Simulation summary

Task: estimate the r2SCAN result for hexagonal Cu2 La1 Zn3 (No. 191).
Answer: volume of the unit cell (6 atoms) 100.9 Å³

Q: What does HSE06 give for monoclinic Al5 As2 Ga1 P1 Sb3 (No. 8)?
A: The volume of the unit cell (24 atoms) is 610.8 Å³.

Q: What does HSE06 give for monoclinic Lu1 O6 Sb1 Sr2 (No. 14)?
A: The volume of the unit cell is 274.2 Å³ and the number of formula units Z is 2.

Q: What does r2SCAN give for YMnCo2B2 (P6/mmm)?
A: The volume of the unit cell (18 atoms) is 201.6 Å³.

Q: What does r2SCAN give for triclinic Ag16 Cu8 P7 Pt1 Se32 (No. 1)?
A: The volume of the unit cell is 1467 Å³, the number of formula units Z is 1 and the volume per atom is 22.92 Å³.

Task: estimate the SCAN result for C54 TiSi2.
Answer: volume of the unit cell (24 atoms) 334.8 Å³

Task: estimate the PET-OMAD-S (machine-learned potential) result for monoclinic Cd1 Pd5 (No. 10).
Answer: volume of the unit cell 90.83 Å³ and number of atoms in the cell 6

Task: estimate the PET-MAD-S 1.6 (machine-learned potential) result for orthorhombic Mo1 Si2 Ti1 (No. 26).
Answer: volume of the unit cell (Z = 2) 113.8 Å³ and volume per atom 14.23 Å³

Q: What does r2SCAN+rVV10 give for triclinic Cu1 N2 O6 (No. 2)?
A: The volume of the unit cell (9 atoms) is 93.87 Å³.

Q: What does PBE give for B2 CaCd (No. 221)?
A: The volume of the unit cell is 56.78 Å³ and the number of formula units Z is 1.

Task: estimate the r2SCAN result for MnB2 (Cmmm) (remark: not the ground state).
Answer: volume of the unit cell 47.66 Å³ and number of formula units Z 2

Task: estimate the PET-MAD-S 1.6 (machine-learned potential) result for orthorhombic C3 N1 Ti2 V2 (No. 65).
Answer: volume of the unit cell (Z = 2) 152.6 Å³

Q: What does r2SCAN+U give for monoclinic Cu3 Mn1 O4 (No. 12)?
A: The volume of the unit cell is 178.9 Å³, the number of atoms in the cell is 16 and the volume per atom is 11.18 Å³.

Q: What does PET-OMat-S (machine-learned potential) give for monoclinic Cd1 Mg1 S4 Zn2 (No. 8)?
A: The volume of the unit cell is 357.5 Å³ and the number of formula units Z is 2.

Task: estimate the HSE06 result for CaMg7O8 (P3m1).
Answer: volume of the unit cell (16 atoms) 198.9 Å³

Q: What does PBEsol give for β-Li3N (P63/mmc)?
A: The volume of the unit cell (Z = 2) is 67.36 Å³.